First-principles data

Hole carriers in monoclinic AlSrSiN3 (P2_1) was studied in HSE06 + SOC, where its thermopower at 300 K for a doping level of 1e+18 cm⁻³ equals 522 μV/K, its thermopower at 300 K for a doping level of 1e+19 cm⁻³ equals 325 μV/K, its thermopower at 300 K for a doping level of 1e+20 cm⁻³ equals 143 μV/K and its thermopower at 300 K for a doping level of 1e+21 cm⁻³ equals 45 μV/K.
tetragonal HgBeS2 (P-4m2) (uniaxial strain ε = -1.5% along [001]) was studied in HSE, where its theoretical smallest valence-to-conduction band gap at the same k-point equals 2.036 eV.
monoclinic ZrAc2CaO6 (P2_1/c) was studied in r²SCAN, where its enthalpy of formation equals -3.65 eV atom⁻¹.
tetragonal InPdCa2 (P4/mmm) was studied in HSEsol (remark: doubtful), where its mean carrier speed at the Fermi energy equals 7.484 10⁵ m/s.
NaCN phase III was studied in r²SCAN (remark: without LO-TO splitting), where its highest Γ-point phonon frequency equals 2153 cm⁻¹.
Within r2SCAN+rVV10, tetragonal PdAgTl2Cl6 (I4/m) is found to have a free-carrier plasma frequency of 2.03 eV, a vF,rms of 4.99 ×10⁵ m/s, a ρλ of 63.5 ×10⁻¹⁶ Ω m² and a transport spin polarization of 34 %.
cubic Ba4As2Se (Fd-3m) (for T = 300 K) was studied in r2SCAN+rVV10, where its frequency ω at which the normalized cumulative κL reaches 50% equals 31 cm⁻¹ and its frequency ω at which the normalized cumulative κL reaches 90% equals 84 cm⁻¹.
Within r²SCAN, orthorhombic Ir2RhLa5 (Cmcm) is found to have a theoretical band-gap energy (incl. SOC) of 0.00 eV.